Compound & Symmetry & Theory & Result \\
\hline
Sc6Co2Zn & Immm & r2SCAN & unit-cell volume 695.9 Å³; number of formula units Z 4 \\
tetragonal In2Ga2AlAs5 & I-4m2 & PBEsol & unit cell volume (20 atoms) 495.7 Å³ \\
monoclinic C2H6O2Se & C2/c & r2SCAN+D4 & unit cell volume 427.7 Å³; number of formula units Z 4 \\
SnZr3SeTe7 & Pm & HSE06+D3(BJ) & unit-cell volume (Z = 1) 340.0 Å³ \\
monoclinic Al2Ga4P3As3 & Cm & PBE & cell volume V 533.0 Å³; number of formula units Z 2; volume per atom 22.21 Å³ \\
trigonal MgNi3Ag2 & P-3m1 & WC & conventional cell volume 81.55 Å³; number of atoms in the cell 6 \\
trigonal Ba2CaS3 & P-3m1 & vdW-DF-cx & unit cell volume (6 atoms) 173.8 Å³ \\
tetragonal Ti2MoAl5 & I4/mmm & PET-OMAD-S (machine-learned potential) & volume of the unit cell (16 atoms) 243.5 Å³ \\
orthorhombic CsCdSbTe2S & Cmc21 & r2SCAN & unit cell volume 853.9 Å³; number of atoms in the cell 24 \\
triclinic ordered PdBr0.4Cl1.6 & P-1 & r2SCAN+rVV10 & unit cell volume (15 atoms) 339.3 Å³ \\
orthorhombic La5PtGe2 & Pbam & r2SCAN & unit-cell volume (16 atoms) 476.0 Å³ \\
Mo10Ru15Ir14Zn21 & C2/m & r2SCAN & conventional cell volume 1685 Å³; number of formula units Z 2 \\